Simulation summary

In2Al3N5 (R3m) by evGW0@r2SCAN -> computed band gap 2.07 eV